Simulation summary

- Ga2NAs (space group R3m): PBE unit cell volume (hexagonal axes) 208.6 Å³, number of atoms in the cell 12
- NbTaTi6Si8 (space group Pmm2): PBEsol conventional cell volume 231.7 Å³, number of formula units Z 1, volume per atom 14.48 Å³
- Ta<sub>3</sub>Cu<sub>5</sub> (space group P4/mmm): EAM (force field) unit-cell volume (8 atoms) 108.7 Å³
- boron antimonide (space group P6<sub>3</sub>mc): PBEsol cell volume V (Z = 2) 70.98 Å³